Ba8Bi4H2O in I4/mmm by r²SCAN+rVV10 → B/G ratio 1.59, longitudinal sound velocity 3.19 km/s, transverse speed of sound 1.86 km/s, average sound velocity 2.07 km/s, Debye temperature TD 188 K, lower limit of lattice thermal conductivity 0.36 W/(m K)
rhombohedral HfNb2Ti4 in R-3m, rhombohedral by DFT (r2SCAN) (remark: metallic, and in good metals electrons carry most of the heat) → B/G ratio 4.63, longitudinal sound velocity 4.55 km/s, transverse speed of sound 1.86 km/s, average sound velocity 2.11 km/s, Debye temperature TD 238 K, lower limit of lattice thermal conductivity 0.66 W/(m K)
monoclinic ordered Ba1.5Sr3.5In2 in C2/m, monoclinic by DFT (r2SCAN) → Ba 5d partial density of states at the Fermi level per eV per Ba atom 0.46, Sr 4d partial density of states at the Fermi level per eV per Sr atom 0.42, In 5s partial density of states at the Fermi level per eV per In atom 0.008, In 5p partial density of states at the Fermi level per eV per In atom 1.09
monoclinic C34H16 in P21/c, monoclinic, (001) plane strained biaxially by -0.75% by SCC-DFTB+LJ (tight binding) → electron effective mass 7.11 m0
tetragonal AlO2SY in P4mm, tetragonal by DFT (PBEsol) → electron effective mass 0.45 m0
Al2GeTe in I-42d, neutral Te vacancy, Te-rich by r²SCANh → E_form 4.13 eV
Mg8Ga16Si8As31P in Cm by r²SCANh → theoretical band gap including spin-orbit coupling 1.65 eV, theoretical density 4.41 g cm⁻³, decomposition energy ΔEd (compound minus competing phases) 16 meV/atom
orthorhombic CFN2Y in Cmcm, orthorhombic by DFT (r2SCAN) → Y-site Vzz -8.87 ×10²¹ V/m², Y quadrupolar asymmetry parameter ηQ 0.79, C-site Vzz -4.35 ×10²¹ V/m², C quadrupolar asymmetry parameter ηQ 0.04, N-site Vzz 1.41 ×10²¹ V/m², N quadrupolar asymmetry parameter ηQ 0.35